Computed values

[r2SCAN meta-GGA] A15 Mo3Si (space group Pm-3n): Ead of H using r²SCAN = -0.92 eV
[r2SCAN meta-GGA] La₄Rh₃ (space group I-43d), (1 1 0) face: Ead of H using r²SCAN = -0.793 eV, energy of adsorption of CO (r²SCAN meta-GGA) = -2.17 eV, r2SCAN adsorption energy of H relative to that of CO = 1.38 eV
[r2SCAN meta-GGA] CGeTi₂ MAX phase (space group P6₃/mmc), (10-10) face: Ead of H using r²SCAN = 0.07 eV